DFT results

[r²SCAN] Pd8Pt2Ga (C2/m): unscreened plasma energy of free electrons = 4.05 eV, least unscreened plasma energy over polarisations = 3.72 eV, plasmonic quality −ε1/ε2 at 633 nm = 0.86, sunlight absorbed by an opaque piece = 26 %, daylight through a 10 nm film = 22 %, width of hyperbolic range = 0.00 eV
[r²SCAN] WPd4Pt4 (I4/mmm): unscreened plasma energy of free electrons = 4.82 eV, least unscreened plasma energy over polarisations = 4.46 eV, plasmonic quality −ε1/ε2 at 633 nm = 0.32, sunlight absorbed by an opaque piece = 30 %, daylight through a 10 nm film = 10 %, width of hyperbolic range = 0.00 eV
[r²SCAN] SnNi3Y4 (No. 25): unscreened plasma energy of free electrons = 2.88 eV, least unscreened plasma energy over polarisations = 1.64 eV, lowest plasmon = 13.40 eV, plasmonic quality −ε1/ε2 at 633 nm = 0.20, sunlight absorbed by an opaque piece = 42 %, daylight through a 10 nm film = 28 %
[r²SCAN] Y2Ru2Ge (C2/c): unscreened plasma energy of free electrons = 1.74 eV, least unscreened plasma energy over polarisations = 1.42 eV, lowest plasmon = 13.91 eV, sunlight absorbed by an opaque piece = 44 %, daylight through a 10 nm film = 20 %, width of hyperbolic range = 0.00 eV
[r2SCAN+U] V2SrSbO8 (No. 12): unscreened plasma energy of free electrons = 1.45 eV, least unscreened plasma energy over polarisations = 0.48 eV, lowest plasmon = 8.66 eV, interband onset = 0.59 eV, sunlight absorbed by an opaque piece = 82 %, daylight through a 10 nm film = 85 %
[r²SCAN] GaRh2BaGe (No. 107): unscreened plasma energy of free electrons = 3.78 eV, least unscreened plasma energy over polarisations = 3.16 eV, lowest plasmon = 12.11 eV, sunlight absorbed by an opaque piece = 48 %, daylight through a 10 nm film = 29 %, width of hyperbolic range = 0.00 eV
[r²SCAN] Ag4Mg5Sr2 (No. 71): unscreened plasma energy of free electrons = 4.86 eV, least unscreened plasma energy over polarisations = 4.04 eV, lowest plasmon = 9.34 eV, plasmonic quality −ε1/ε2 at 633 nm = 1.8, sunlight absorbed by an opaque piece = 20 %, daylight through a 10 nm film = 40 %
[r²SCAN] ordered IrGa0.2Al0.8 (No. 123): unscreened plasma energy of free electrons = 4.28 eV, least unscreened plasma energy over polarisations = 4.13 eV, lowest plasmon = 21.84 eV, sunlight absorbed by an opaque piece = 49 %, daylight through a 10 nm film = 33 %, width of hyperbolic range = 0.00 eV
[r²SCAN] In3Zn8Ca3 (No. 71): unscreened plasma energy of free electrons = 4.75 eV, least unscreened plasma energy over polarisations = 4.19 eV, lowest plasmon = 11.48 eV, plasmonic quality −ε1/ε2 at 633 nm = 0.65, sunlight absorbed by an opaque piece = 28 %, daylight through a 10 nm film = 19 %
[r²SCAN] PdAu4Zn3 (I4/mmm): unscreened plasma energy of free electrons = 7.05 eV, least unscreened plasma energy over polarisations = 5.92 eV, plasmonic quality −ε1/ε2 at 633 nm = 1.3, sunlight absorbed by an opaque piece = 25 %, daylight through a 10 nm film = 34 %, width of hyperbolic range = 0.00 eV
[r²SCAN] Ga3AuY3 (No. 12): unscreened plasma energy of free electrons = 2.43 eV, least unscreened plasma energy over polarisations = 1.83 eV, lowest plasmon = 13.43 eV, plasmonic quality −ε1/ε2 at 633 nm = 0.03, sunlight absorbed by an opaque piece = 47 %, daylight through a 10 nm film = 34 %
[r²SCAN] Rh3Mg2Ge2 (No. 160): unscreened plasma energy of free electrons = 4.82 eV, least unscreened plasma energy over polarisations = 3.74 eV, lowest plasmon = 18.27 eV, plasmonic quality −ε1/ε2 at 633 nm = 0.26, sunlight absorbed by an opaque piece = 42 %, daylight through a 10 nm film = 31 %
[r²SCAN] ZnPt4Nb5 (No. 123): unscreened plasma energy of free electrons = 5.74 eV, least unscreened plasma energy over polarisations = 3.92 eV, lowest plasmon = 13.99 eV, plasmonic quality −ε1/ε2 at 633 nm = 0.22, sunlight absorbed by an opaque piece = 37 %, daylight through a 10 nm film = 17 %
[r²SCAN] InLa3B (No. 221): unscreened plasma energy of free electrons = 3.33 eV, lowest plasmon = 10.56 eV, plasmonic quality −ε1/ε2 at 633 nm = 0.08, sunlight absorbed by an opaque piece = 44 %, daylight through a 10 nm film = 29 %, mean interband ε2 from 800 to 2500 nm = 29
[r²SCAN] AuIrLa2 (No. 166): unscreened plasma energy of free electrons = 3.44 eV, least unscreened plasma energy over polarisations = 3.30 eV, lowest plasmon = 11.16 eV, plasmonic quality −ε1/ε2 at 633 nm = 0.48, sunlight absorbed by an opaque piece = 46 %, daylight through a 10 nm film = 38 %
[r²SCAN] Al4Ir2Fe (No. 166): unscreened plasma energy of free electrons = 4.63 eV, least unscreened plasma energy over polarisations = 2.33 eV, lowest plasmon = 20.24 eV, plasmonic quality −ε1/ε2 at 633 nm = 0.42, sunlight absorbed by an opaque piece = 40 %, daylight through a 10 nm film = 31 %
[r²SCAN] RuTa2Zr (No. 71): unscreened plasma energy of free electrons = 5.40 eV, least unscreened plasma energy over polarisations = 4.06 eV, lowest plasmon = 20.56 eV, sunlight absorbed by an opaque piece = 39 %, daylight through a 10 nm film = 14 %, width of hyperbolic range = 0.00 eV
[r²SCAN] Sn2AuRhLa (No. 129): unscreened plasma energy of free electrons = 4.58 eV, least unscreened plasma energy over polarisations = 3.44 eV, lowest plasmon = 11.57 eV, plasmonic quality −ε1/ε2 at 633 nm = 0.14, sunlight absorbed by an opaque piece = 43 %, daylight through a 10 nm film = 34 %
[r²SCAN] Ni7Mg3As4 (No. 12): unscreened plasma energy of free electrons = 3.02 eV, least unscreened plasma energy over polarisations = 2.40 eV, lowest plasmon = 18.04 eV, sunlight absorbed by an opaque piece = 44 %, daylight through a 10 nm film = 30 %, width of hyperbolic range = 0.00 eV
[r²SCAN] YNbB4 (Immm): unscreened plasma energy of free electrons = 4.07 eV, lowest plasmon = 20.13 eV, sunlight absorbed by an opaque piece = 45 %, daylight through a 10 nm film = 26 %, width of hyperbolic range = 0.00 eV, mean interband ε2 from 800 to 2500 nm = 35
[r²SCAN] Fe3Au2 (I4/mmm): unscreened plasma energy of free electrons = 6.73 eV, least unscreened plasma energy over polarisations = 6.19 eV, plasmonic quality −ε1/ε2 at 633 nm = 0.60, sunlight absorbed by an opaque piece = 32 %, daylight through a 10 nm film = 28 %, width of hyperbolic range = 0.00 eV
[r²SCAN] SrPdN (P42/mmc): unscreened plasma energy of free electrons = 4.17 eV, least unscreened plasma energy over polarisations = 0.56 eV, lowest plasmon = 12.00 eV, sunlight absorbed by an opaque piece = 55 %, daylight through a 10 nm film = 69 %, width of hyperbolic range = 0.96 eV
[r²SCAN] Zr4C2Sb (No. 63): unscreened plasma energy of free electrons = 2.81 eV, least unscreened plasma energy over polarisations = 2.22 eV, lowest plasmon = 18.18 eV, sunlight absorbed by an opaque piece = 50 %, daylight through a 10 nm film = 34 %, width of hyperbolic range = 0.00 eV
[r²SCAN] ordered Hf0.75Ti0.25C (No. 65): unscreened plasma energy of free electrons = 3.63 eV, lowest plasmon = 21.63 eV, sunlight absorbed by an opaque piece = 51 %, daylight through a 10 nm film = 31 %, width of hyperbolic range = 0.00 eV, mean interband ε2 from 800 to 2500 nm = 25
[r²SCAN] Au12Ag5Ba2 (No. 166): unscreened plasma energy of free electrons = 4.52 eV, least unscreened plasma energy over polarisations = 3.80 eV, plasmonic quality −ε1/ε2 at 633 nm = 1.2, sunlight absorbed by an opaque piece = 30 %, daylight through a 10 nm film = 45 %, width of hyperbolic range = 0.00 eV
[r²SCAN] Pa2GeAs3 (No. 115): unscreened plasma energy of free electrons = 3.54 eV, least unscreened plasma energy over polarisations = 1.86 eV, lowest plasmon = 17.55 eV, sunlight absorbed by an opaque piece = 48 %, daylight through a 10 nm film = 19 %, width of hyperbolic range = 0.00 eV
[r²SCAN] SnGaAg2La (No. 129): unscreened plasma energy of free electrons = 4.68 eV, least unscreened plasma energy over polarisations = 4.03 eV, lowest plasmon = 11.46 eV, plasmonic quality −ε1/ε2 at 633 nm = 0.10, sunlight absorbed by an opaque piece = 41 %, daylight through a 10 nm film = 31 %
[r²SCAN] Ga2Cu5Fe (No. 123): unscreened plasma energy of free electrons = 6.93 eV, least unscreened plasma energy over polarisations = 6.41 eV, lowest plasmon = 15.32 eV, plasmonic quality −ε1/ε2 at 633 nm = 0.68, sunlight absorbed by an opaque piece = 30 %, daylight through a 10 nm film = 25 %
[r²SCAN] ordered CuIn0.5Al1.5 (No. 115): unscreened plasma energy of free electrons = 7.79 eV, least unscreened plasma energy over polarisations = 7.40 eV, lowest plasmon = 14.36 eV, sunlight absorbed by an opaque piece = 30 %, daylight through a 10 nm film = 25 %, width of hyperbolic range = 0.00 eV
[r²SCAN] HfCoZn (Cmcm): unscreened plasma energy of free electrons = 4.59 eV, least unscreened plasma energy over polarisations = 3.42 eV, lowest plasmon = 15.40 eV, sunlight absorbed by an opaque piece = 43 %, daylight through a 10 nm film = 20 %, width of hyperbolic range = 0.00 eV
[r²SCAN] MgAgZn2 (P4mm): unscreened plasma energy of free electrons = 7.31 eV, least unscreened plasma energy over polarisations = 6.55 eV, lowest plasmon = 10.82 eV, plasmonic quality −ε1/ε2 at 633 nm = 0.83, sunlight absorbed by an opaque piece = 21 %, daylight through a 10 nm film = 12 %
[r²SCAN] SrCaRh2Si2 (P4mm): unscreened plasma energy of free electrons = 3.69 eV, least unscreened plasma energy over polarisations = 3.39 eV, lowest plasmon = 8.47 eV, plasmonic quality −ε1/ε2 at 633 nm = 0.13, sunlight absorbed by an opaque piece = 50 %, daylight through a 10 nm film = 40 %